{"compound": "CaZrGe2O7", "space_group": "C2", "method": "r²SCAN", "first-neighbor distance r(Ge–O) [Å]": 1.73, "first-neighbor distance r(Zr–O) [Å]": 2.07, "first-neighbor distance r(Ca–O) [Å]": 2.28}
{"compound": "HfNi2Si2", "space_group": "I4/mmm", "method": "Eliashberg theory (on r2SCAN's linear response, with PBEsol's spin-orbit correction)", "electronic heat capacity coefficient calculated with r2SCAN, after any correction for spin-orbit interaction [mJ/(mol K²)]": 7.14, "superconducting transition temperature from anisotropic Eliashberg theory in r2SCAN, including any correction for spin-orbit coupling [K]": 0.0, "EPC constant λ": 0.30, "superconducting critical temperature T_c from the isotropic Eliashberg equations [K]": 0.0, "electron–phonon coupling constant times mean square phonon energy (r2SCAN, including any spin–orbit correction) [meV²]": 197, "α²F-weighted log-average phonon energy from r2SCAN, including any correction for SOC [meV]": 19.0}
{"compound": "TiCu7", "space_group": "P-6m2", "method": "r²SCAN", "mass per unit volume [g/cm³]": 8.423, "mean nearest-neighbor separation [Å]": 2.551, "a-axis lattice constant [Å]": 5.146, "lattice constant c [Å]": 4.235, "average Ti-site bond length (12 nearest neighbors) [Å]": 2.588}
{"compound": "BaSrAg2", "space_group": "Amm2", "method": "r²SCAN", "intraband plasma frequency [eV]": 3.66, "√⟨v_F²⟩ [×10⁵ m/s]": 5.04, "resistivity–mean free path product (ρλ) [×10⁻¹⁶ Ω m²]": 19.9, "smallest principal plasma frequency [eV]": 2.99, "plasma frequency along the direction where it is highest [eV]": 4.23, "resistivity scaling figure of merit ρλ for the best axis [×10⁻¹⁶ Ω m²]": 16.0}
{"compound": "cadmium monoxide (CdO)", "space_group": "P6_3mc", "method": "r²SCAN", "ΔE_f [eV atom⁻¹]": -1.18, "measured": "CdO (monteponite, Fm-3m): formation enthalpy -258.2 kJ/mol, or -1.338 eV/atom"}
{"compound": "CdBeS2", "space_group": "Pmc2_1", "method": "r2SCAN shifted to the HSE06 gap", "E_onset (direct absorption, α = 1/μm) [eV]": 3.41, "calculated absorption edge offset above E_g [eV]": 0.16, "E_onset (direct absorption, α = 10/μm) [eV]": 4.36, "direct contribution to the absorption coefficient at 589 nm [per μm]": 0.00, "limiting efficiency of a 0.5-micrometre-thick solar cell based on the direct absorption spectrum [%]": 1.7}
{"compound": "Ti3Cu2Al", "space_group": "P4/mmm", "method": "r²SCAN", "C11 [GPa]": 208, "C12 [GPa]": 61.3, "C13 [GPa]": 107, "C33 [GPa]": 187, "C44 [GPa]": 98.2, "C66 [GPa]": 45.3}
{"compound": "Ba3MnPuS6", "space_group": "R-3c", "method": "r2SCAN+rVV10", "magnetic moment at the Mn site [μB]": 4.14, "magnetic moment at the Pu site [μB]": 4.26}
{"compound": "Mg2Al2S5", "space_group": "P-3m1", "system": "S monovacancy, 1a position (0, 0, 0), optimal growth conditions for forming this defect", "method": "r2SCAN+rVV10 with HSE06 band edges", "E_f(q = +2, E_F = E_VBM) [eV]": -2.17}
{"compound": "LaNiO6Cl", "space_group": "P312", "method": "GGA-PBEsol", "remark": "not the ground state", "calculated E_gap [eV]": 0.37}
{"compound": "TaNi3", "space_group": "Pm-3m", "method": "r²SCAN", "minimum optical phonon frequency ω_min at the Γ point (imaginary modes negative) [1/cm]": 142.0}
{"compound": "bismuth manganese trioxide (BiMnO3)", "space_group": "C2/c", "method": "r2SCAN+U", "average Bader charge of Bi [e]": 1.93, "average Bader charge of Mn [e]": 1.82, "average Bader charge of O [e]": -1.25}
{"compound": "Gd3NCl6", "space_group": "P-1", "method": "r2SCAN shifted to the HSE06 gap", "index of refraction at 589 nm for light polarized 49° from the c-axis": 1.92, "index of refraction at 589 nm for light polarized 55° from the c-axis": 1.94, "index of refraction at 31° to the a-axis for a wavelength of 589 nm": 1.95}
{"compound": "C18H15ClO4", "space_group": "P2_1", "method": "r2SCAN+rVV10 shifted to the HSE06 gap", "E_onset (direct absorption, α = 1/μm) [eV]": 3.82, "calculated absorption edge offset above E_g [eV]": 0.01, "E_onset (direct absorption, α = 10/μm) [eV]": 4.67, "direct contribution to the absorption coefficient at 589 nm [per μm]": 0.00, "limiting efficiency of a 0.5-micrometre-thick solar cell based on the direct absorption spectrum [%]": 0.2}
{"compound": "VMnPt4Al2", "space_group": "P4mm", "method": "PET-OMat-S (machine-learned potential)", "volume [Å^3/atom]": 14.7}
{"compound": "La3Pd2CuIn3", "space_group": "P-62m", "method": "r²SCAN", "hyperbolic window width [eV]": 0.00, "mean imaginary part of the interband dielectric function from 800 to 2500 nm": 34}
{"compound": "MgMnV(PO4)2F2", "space_group": "P-1", "method": "r2SCAN+U", "C11 [GPa]": 178, "C12 [GPa]": 57.4, "C13 [GPa]": 64.7, "C22 [GPa]": 282, "C23 [GPa]": 74.7, "C33 [GPa]": 159}
{"compound": "Bi2TiO5", "space_group": "Pnma", "method": "r²SCAN", "electron DOS effective mass [m_e]": 2.5, "N_c at room temperature [cm⁻³]": 9.8e+19, "energy of the next conduction band above the lowest one [eV]": 0.06, "hole effective mass [m_e]": 1.8, "density-of-states mass m_d* for holes [m_e]": 4.7, "effective valence band density of states (300 K) [cm⁻³]": 2.6e+20}
{"compound": "In3GaTeS3", "space_group": "Pm", "method": "MS-PBEl", "average electron effective mass [m_e]": 0.38}
{"compound": "RbLaO2(10-14)/calcium chloride (110) stack", "method": "r2SCAN+rVV10 with HSE06 band edges", "VBO (RbLaO2 − CaCl2) [eV]": 3.17, "CBO (RbLaO2 − CaCl2) [eV]": 0.875}
{"compound": "HI", "space_group": "C2/c", "method": "r2SCAN+rVV10", "atomisation energy per atom [eV atom⁻¹]": 1.89, "mass per unit volume [g/cm³]": 3.82, "SOC-corrected formation energy [eV atom⁻¹]": 0.021, "measured": "HI (phase not stated): density 3.58 g/cm³ (corrected to 0 K)"}
{"compound": "Ni5Cu3In4", "space_group": "P2/m", "system": "Ge substituting for In (next to 3 Cu and 7 Ni), 1 in 8", "method": "PET-MAD-S 1.6 (machine-learned potential)", "ΔE_sub [eV]": -0.50}
{"compound": "Sr2Ni2In", "space_group": "C2/c", "method": "r²SCAN", "calculated E_gap [eV]": 0.00}
{"compound": "NaTl2CaCl5", "space_group": "Cmc2_1", "method": "r2SCAN+rVV10", "⟨V_Bader⟩(Na) [Å³]": 9.5, "⟨V_Bader⟩(Tl) [Å³]": 30.9, "⟨V_Bader⟩(Ca) [Å³]": 13.3, "⟨V_Bader⟩(Cl) [Å³]": 33.0}
{"compound": "LaZn3Ge", "space_group": "Cm", "system": "constrained to the LaAu3Ge lattice", "method": "GGA-PBEsol", "mean nearest-neighbor separation [Å]": 2.720, "average Zn-site bond length (5 nearest neighbors) [Å]": 2.672}
{"compound": "RaBa3N2F2", "space_group": "Cm", "method": "HSE", "calculated smallest valence-to-conduction band separation at the same k-point [eV]": 1.89}
{"compound": "Ca2AlF8", "space_group": "C2/m", "method": "r2SCAN shifted to the HSE06 gap", "calculated absorption edge offset above E_g [eV]": 0.03, "E_onset (direct absorption, α = 10/μm) [eV]": 1.99, "limiting efficiency of a 0.5-micrometre-thick solar cell based on the direct absorption spectrum [%]": 23.3}
{"compound": "Ca2YScTe4", "space_group": "P2/m", "method": "r2SCAN+rVV10", "C11 [GPa]": 95.2, "C12 [GPa]": 26.5, "C13 [GPa]": 39.5, "C22 [GPa]": 94.8, "C23 [GPa]": 39.5, "C33 [GPa]": 82.7}
{"compound": "La2MgNi4Sb3", "space_group": "P-4m2", "method": "r²SCAN", "La 5d orbital occupancy per atom": 2.4, "centroid of the occupied La 5d PDOS (E_F = 0) [eV]": -2.46, "La 4f orbital occupancy per atom": 0.2, "centroid of the occupied La 4f PDOS (E_F = 0) [eV]": -1.74, "Ni 3d orbital occupancy per atom": 9.0, "centroid of the occupied Ni 3d PDOS (E_F = 0) [eV]": -1.72}
{"compound": "LiTlIrF6", "space_group": "C2/c", "method": "HSE", "max. abs. magnetic moment per Ir atom (within atomic spheres) [μB]": 0.54}
{"compound": "ScIrZn2", "space_group": "Pmmn", "method": "r²SCAN", "interband part of Im ε(ω) at a photon energy of 0.5 eV": 43, "interband part of Im ε(ω) at a photon energy of 0.75 eV": 37, "interband part of Im ε(ω) at a photon energy of 1 eV": 24, "interband part of Im ε(ω) at a photon energy of 1.25 eV": 10, "interband part of Im ε(ω) at a photon energy of 1.5 eV": 8.2, "interband part of Im ε(ω) at a photon energy of 2 eV": 19}
{"compound": "amorphous Ge38As15S47", "method": "HSE", "remark": "a learned potential made the glass", "calculated bandgap energy with band tails omitted [eV]": 2.168}